| formula | symmetry | system | theory | remark | result | measured |
|---|---|---|---|---|---|---|
| Ca3Au9Al2 | Immm | - | r²SCAN | - | absorption cross section per unit volume of a small sphere in water from 400 to 700 nm 27 μm²/μm³; absorption cross section per unit volume of a small sphere in water from 700 to 1350 nm 4.2 μm²/μm³ | - |
| Cd2K3SbO6 | C2/m | Sb-site Si (Si_Sb) | r2SCAN with HSE06 band edges | further charges may be stable | luminescence band width at 300 K for capture of an electron by the defect with charge 0 0.62 eV | - |
| GaAgSiS4 | I-4 | - | r²SCAN | - | energy above the convex hull 0.0 meV per atom; E_coh 3.86 eV per atom; crystal density 3.58 g/cm³ | - |
| Zn2Sr2As3 | C2/m | - | HSE06 + SOC | - | intrinsic carrier conc. (T = 600 K) 9.3e+16 per cm³; intrinsic carrier conc. (T = 900 K) 1.5e+18 per cm³ | - |
| B82-AlZr2 | - | (10-10) facet, terminated by half a layer of Zr, with ZrAl beneath | r²SCAN | - | vacuum work function 3.52 eV | - |
| Ca2Mg(AsO4)2·2H2O | P21/c | - | r²SCAN | - | energy above the convex hull 0.0 meV per atom; E_coh 4.61 eV per atom; crystal density 3.47 g/cm³ | Ca2Mg(AsO4)2(H2O)2 (talmessite, P-1): density = 3.5 g/cm³ |
| AgBr | P-421m | - | r2SCAN+rVV10 | - | enthalpy of formation -0.41 eV per atom | AgBr (Fm-3m): formation enthalpy = -23.99 kcal/mol (298 K) |
| NbLi2I6 | R-3 | - | r2SCAN+rVV10 shifted to the HSE06 gap | - | refractive index in the long-wavelength limit 2.56; electronic dielectric constant 6.55; refractive index at 589 nm 2.78; birefringence Δn at long wavelengths 0.148; double refraction for 589 nm light 0.399; direct absorption edge (α = 1 μm⁻¹) 1.16 eV | - |